GeBr$_{2}$ in Pmn2$_{1}$, No. 31 / r2SCAN+rVV10 / total spin moment per formula unit: 0.00 μB
(SOF$_{2}$)(CSF$_{4}$) in P1, No. 1 / r2SCAN+D4 / total spin moment: 0.00 μB per formula unit
CoNi$_{5}$ in P4/mmm, No. 123 / r2SCAN+SOC / magnetic moment: 5.32 μB/formula unit
spinel Cu$_{2}$GeO$_{4}$ in I4$_{1}$/amd, No. 141 / r2SCAN+U / net moment: 0.00 μB/formula unit
TaMnSi$_{2}$ in Cmcm, No. 63 / r2SCAN meta-GGA / net moment: 0.00 μB/formula unit
CaCdO$_{2}$ in P4/mmm, No. 123 / r2SCAN meta-GGA / net magnetic moment: 0.00 μB/formula unit
perovskite RbCuF$_{3}$ in I4/mcm, No. 140 / r2SCAN+U / magnetic moment: 0.00 μB/formula unit
RuCoGeSi in P2$_{1}$, No. 4 / r2SCAN meta-GGA (remark: another spin order may be lower) / total spin moment per formula unit: 1.01 μB
Re$_{2}$C in Pbcn, No. 60 / r2SCAN meta-GGA / total magnetic moment: 0.00 μB per formula unit
CsCl-type CaPd / r2SCAN+rVV10 / magnetic moment: 0.00 μB per formula unit
L21 MnAu$_{2}$Al / DFT (PBEsol) / magnetic moment: 3.83 μB/formula unit
2H-CdI$_{2}$ / HSEsol / total spin moment: 0.00 μB per formula unit
Eu$_{14}$Ga$_{3}$As$_{9}$P$_{3}$ in R3, No. 146 / PBE+U (remark: another spin order may be lower) / magnetic moment: 97.06 μB per formula unit
CuMn7O12 in P1 / r2SCAN meta-GGA / M$_{tot}$ per f.u.: 4.0 μ_B
NaYSe2 in R-3m / r2SCAN+rVV10 / total spin moment: 0.00 μB per formula unit
K2Sn6Si2B19N19(PF6)F21 in P3 / HSE06 hybrid DFT / net moment: 0.00 μB/formula unit
ZrCo$_{5}$ in F-43m, No. 216 / MS1 / net magnetic moment: 6.91 μB/formula unit
BN in P-6m2, No. 187 / HSE06+D3 / net moment: 0.00 μB/formula unit
Co2NiCu in C2/m / DFT-LDA (remark: another spin order may be lower) / total magnetic moment: 3.60 μB per formula unit
V2Sn3S8Se2 in P3m1 / r2SCAN meta-GGA (remark: another spin order may be lower) / total magnetic moment per formula unit: 2.05 μB
TlIn(BO$_{3}$)$_{2}$ in R-3, No. 148 / r2SCAN meta-GGA / magnetic moment: 0.00 μB per formula unit
In$_{4}$Se in I4/m, No. 87 / r2SCAN+rVV10 / M$_{tot}$ per f.u.: 0.00 μ_B
Cs$_{2}$LiMnCl$_{6}$ in Fm-3m, No. 225 / optPBE-vdW (remark: another spin order may be lower) / magnetic moment: 4.0 μB/formula unit
K$_{2}$FeO$_{4}$ in Pnma, No. 62 / r2SCAN meta-GGA / magnetic moment: 0.00 μB/formula unit